DFT-HSE06 run on a-Al₀.₂₅Hf₀.₁₂₅O₀.₆₂₅, magnesium atom occupying an aluminum site, averaged over sites (remark: this method missed its lab check; a learned potential made the glass) finished: vertical defect level above Ev, charge state 0 to -1 = 2.68 eV, vertical (Franck–Condon) 0 → -1 transition level below the CBM = 3.11 eV
DFT-r2SCAN run on scandium zirconium oxide (Sc₄ZrO) [C2/c], (001)-oriented surface, a half-occupied layer of O termination above Sc finished: work function = 3.1 eV
DFT-HSE06 run on CuBaBSe₃ [P2₁] finished: magnetic moment = 0.0 Bohr magnetons per atom
DFT-r2SCAN run on iron cobalt boride (FeCo₃B₄) [Pm] finished: density of electronic states at εF = 0.27 per eV per atom
r2SCAN+rVV10 run on C₈H₁₈O₁₂U [P1̄] finished: mh* (7° from c) = 12 mₑ, effective hole mass 22° away from the [111] direction = 34 mₑ
DFT-r2SCAN run on silver iridium fluoride (Ag₃IrF₆) [P2₁/c] finished: 4d-projected electron count per Ag site in the occupied bands = 9.9, centroid of the occupied Ag 4d PDOS (E_VBM = 0) = -2.03 eV, 5d-projected electron count per Ir site in the occupied bands = 7.0, centroid of the occupied Ir 5d PDOS (E_VBM = 0) = -1.85 eV, 2p-projected electron count per F site in the occupied bands = 5.6, centroid of the occupied F 2p PDOS (E_VBM = 0) = -5.44 eV
DFT-PBEsol run on Cu₂MgSbS₄ [I4̄2m] finished: wavenumber of the lowest-lying optical phonon at the Brillouin zone centre (negative if imaginary) = 64.58 cm-1
PET-OMAD-S (machine-learned potential) run on calcite-type scandium borate finished: G_VRH = 77.32 GPa, Young's modulus E in the Hill approximation = 200.9 GPa, elastic stiffness c11 = 328.5 GPa, elastic stiffness c12 = 130.9 GPa, elastic stiffness c13 = 110.1 GPa, elastic stiffness c33 = 196.8 GPa
DFT-r2SCAN run on titanium tin oxide (TiSn₃O₈) [Immm] finished: mean on-site interatomic force constant (IFC) for Ti = 282 N/m, mean on-site interatomic force constant (IFC) for Sn = 418 N/m, mean on-site interatomic force constant (IFC) for O = 230 N/m
r2SCAN+rVV10 run on thallium rhodium sulfide (TlRhS₂) [R3m] (remark: doubtful: the gap is so narrow that the bands may be crossed or inverted) finished: theoretical direct band gap = 0.790 eV
PET-MAD-S 1.6 (machine-learned potential) run on Au2CdSnS3Se [Cm] finished: G_VRH = 15.12 GPa, Young's modulus E in the Hill approximation = 40.45 GPa, Poisson's ratio (Voigt–Reuss–Hill average) = 0.338, longitudinal wave speed cL in a polycrystal = 3.033 km/s, transverse wave speed cT in a polycrystalline solid = 1.501 km/s, Debye temperature derived from elastic moduli = 172.1 K
DFT-r2SCAN run on PdPt2Cu9 [P4/mmm] finished: reflectivity (450 nm) = 56 %, reflectivity (550 nm) = 62 %, reflectivity (633 nm) = 66 %, reflectivity (650 nm) = 67 %
DFT-r2SCAN run on monoclinic tungsten trioxide [P2₁/c] finished: Froehlich coupling parameter of the electron polaron = 1.83, polaron binding energy for electrons = 138 meV, Fröhlich coupling constant α for holes = 4.58, binding energy E_pol of a hole polaron = 363 meV, average LO phonon energy = 75 meV
DFT-r2SCAN run on Mg₃Pd₃Ga₈ intermetallic [Immm] finished: density of electronic states at εF = 0.29 per eV per atom
PBEsol+DMFT run on RuAl₅ intermetallic [P3̄m1] finished: highest long-lived on-site d-electron moment in the paramagnetic (PM) phase = 0.114 μB, max. d-shell μ_inst = 1.442 μB, quasiparticle mass enhancement = 1.072
DFT-r2SCAN run on Sr₆Ag₅Sn intermetallic [Cmmm] finished: theoretical bandgap energy = 0.0 eV
r2SCANh run on barium thioaluminate [I422] finished: theoretical direct band gap = 4.885 eV; vs experiment: BaAl2S4 (cubic, Pa-3): band gap 4.1 eV
DFT-r2SCAN run on FeAgZn2 [P4/mmm] finished: logarithmic derivative of the magnetic moment with respect to volume = 0.68, bulk modulus B = 116 GPa
DFT-r2SCAN run on ZnBe31O32 [P3m1] finished: volume = 7 Å³ per atom
r2SCAN shifted to the HSE06 gap + SOC run on BiCuSnSe3 [P21/m] finished: theoretical energy difference ΔE (absorption onset minus band gap) = 0.15 eV, threshold energy for direct absorption of 10 per micrometer = 1.05 eV, absorption coefficient at 589 nm from direct transitions = 67 per μm, ideal PCE at 0.5 μm absorber thickness (direct transitions only) = 20.2 %
r2SCAN with HSE06 band edges run on ferroelectric lithium niobate [R3c], sodium atom occupying a lithium lattice site, under the most favorable growth conditions for the defect finished: formation energy (EF = Eg/2) = 0.50 eV
DFT-r2SCAN run on La4Pd5Cu2 [P2/m] finished: La 5d contribution to N(EF) in states per eV per La atom = 0.72, La 4f contribution to N(EF) in states per eV per La atom = 0.061, Pd 4d contribution to N(EF) in states per eV per Pd atom = 0.13, Cu 3d contribution to N(EF) in states per eV per Cu atom = 0.088
DFT-r2SCAN run on SrCa₃Al₈ intermetallic [R3m] finished: 3p-projected electron count per Al site in the occupied bands = 2.5, centroid of the occupied Al 3p PDOS (EF = 0) = -2.70 eV
AM05 run on Ba₂Mg₁₇ intermetallic [R3̄m], potassium atom occupying a barium lattice site, on 1 of 4 sublattice sites finished: DOS near EF (about ±0.4 eV) = 0.508 states/eV per atom